DFT results

Formula	Symmetry	Method	Spin magnetization [T]
CaLaCo4	R3m	r2SCAN + spin-orbit coupling	0.59
Li3MnRhO6	C2	r2SCAN + spin-orbit coupling	0.11
MgVO(PO4)	P-1	r2SCAN + spin-orbit coupling	0.26
Fe8Co2Rh	C2/m	r2SCAN + spin-orbit coupling	2.37
Mn2Pt9In	P4/mmm	r2SCAN + spin-orbit coupling	0.58
ordered Ta0.5Nb0.5Ni7	P4/mmm	r2SCAN + spin-orbit coupling	0.30
MnPdPt4As	P4/mmm	r2SCAN + spin-orbit coupling	0.50
ScCr2GeS6	R3	r2SCAN + spin-orbit coupling	0.33
BaVS3	Cc	r2SCAN + spin-orbit coupling	0.10
La2CoIr4P3	P-4m2	r2SCAN + spin-orbit coupling	0.17
Mn5Ge3B	P6_3/mcm	r2SCAN + spin-orbit coupling	1.37
NiPdPtCu	P4mm	r2SCAN + spin-orbit coupling	0.34
Cu2MnSe4	Imma	r2SCAN + spin-orbit coupling	0.23
Mn2Ni3Zn	P4/mmm	r2SCAN + spin-orbit coupling	1.58
Zr3Co8Au	P3m1	r2SCAN + spin-orbit coupling	0.73
Fe2NiPt4Cu	P4mm	r2SCAN + spin-orbit coupling	0.94